Simulation summary

Task: estimate the r2SCAN+rVV10 result for Cd$_{2}$Ga$_{3}$P$_{3}$Se$_{2}$ [C2].
Answer: volume of the unit cell (20 atoms) 461.2 Å³

Q: What does PBEsol give for LuCuSi [P6$_{3}$mc]?
A: The volume of the unit cell (6 atoms) is 99.78 Å³ and the volume per atom is 16.63 Å³.

Task: estimate the PBEsol result for Na$_{2}$Hf$_{2}$O$_{5}$ [C2/m].
Answer: volume of the unit cell (Z = 2) 296.3 Å³

Q: What does r2SCAN+rVV10 give for NiSn [P6$_{3}$/mmc]?
A: The volume of the unit cell (Z = 2) is 67.24 Å³.

Task: estimate the r2SCAN result for HfZn$_{2}$ [P6/mmm].
Answer: volume of the unit cell (3 atoms) 49.49 Å³

Task: estimate the r2SCAN result for Rh$_{2}$CuNiAl$_{2}$ [Fmm2].
Answer: volume of the unit cell 367.4 Å³ and number of atoms in the cell 24

Q: What does PET-MAD-S 1.6 (machine-learned potential) give for zinc-blende AlP [F-43m]?
A: The volume of the unit cell is 164.2 Å³ and the number of formula units Z is 4.

Q: What does r2SCAN+U give for CsV$_{2}$O$_{5}$ [Ama2]?
A: The volume of the unit cell is 568.0 Å³ and the number of formula units Z is 4.

Task: estimate the r2SCAN+rVV10+SOC result for Sc2Zn2Sn [Cmmm].
Answer: volume of the unit cell 188.9 Å³, number of atoms in the cell 10 and volume per atom 18.89 Å³

Task: estimate the PBEsol result for LaIn$_{2}$ [Imma].
Answer: volume of the unit cell (12 atoms) 327.4 Å³ and volume per atom 27.28 Å³

Task: estimate the PBEsol result for GaAlAs$_{2}$ [P3m1].
Answer: volume of the unit cell 182.4 Å³, number of formula units Z 2 and volume per atom 22.80 Å³

Task: estimate the MEAM (force field) result for Co$_{2}$Pd [P$\bar{3}$m1].
Answer: volume of the unit cell 37.37 Å³ and number of formula units Z 1